According to PBEsol+U, BeHg$_4$S$_4$Te [R3m, No. 160] has a unit-cell volume (hexagonal axes, Z = 3) of 743.2 Å³.